{"compound": "BaPdZn₂Ga", "space_group": "Imm2", "system": "at 2 GPa", "method": "MACE-MPA-0 (machine-learned potential)", "remark": "without LO-TO splitting", "ω_max(Γ) [cm^-1]": 170}